First-principles data

Q: What does optPBE-vdW give for inverse Heusler CoFe2Si?
A: The unit cell volume is 177.4 Å³ and the number of formula units Z is 4.

Task: estimate the TM result for CdMg3STe3 (space group R3m).
Answer: unit cell volume (hexagonal axes) 731.5 Å³ and number of formula units Z 3

Q: What does DFT (r2SCAN) give for HfTiFe10 (space group C2/m) (remark: doubtful)?
A: The unit cell volume is 303.0 Å³, the number of formula units Z is 2 and the volume per atom is 12.63 Å³.

Q: What does DFT (LDA) give for C12H18Cd2Cl4N6S2 (space group P-1)?
A: The unit cell volume (Z = 1) is 485.2 Å³.

Task: estimate the DFT (PBEsol) result for GaSc2Y3Se6 (space group Cm).
Answer: unit cell volume 531.6 Å³ and number of atoms in the cell 24

Q: What does DFT (r2SCAN) give for RhAsTe (space group Pca2_1)?
A: The unit cell volume (Z = 4) is 239.4 Å³.

Task: estimate the GFN1-xTB (tight binding) result for Al2AsP (space group P-4m2).
Answer: unit cell volume (4 atoms) 85.74 Å³ and volume per atom 21.44 Å³

Q: What does DFT (r2SCAN) give for Rh3Ta (space group P6_3/mmc)?
A: The unit cell volume is 115.4 Å³ and the number of atoms in the cell is 8.

Q: What does BLYP give for InIr2Ti (space group I4/mmm)?
A: The unit cell volume (8 atoms) is 134.7 Å³.

Task: estimate the r²SCAN+rVV10 result for Zn3Te2Se (space group Cc).
Answer: unit cell volume (Z = 4) 628.1 Å³

Q: What does DFT (PBEsol) give for simple cubic antimony?
A: The unit cell volume is 28.74 Å³ and the number of atoms in the cell is 1.

Q: What does SevenNet-0 (machine-learned potential) give for AlCd3Ir3As (space group Pmm2) (remark: doubtful: it relaxed to a cell whose proportions differ from the given one's by over 8%)?
A: The unit cell volume (Z = 1) is 148.1 Å³.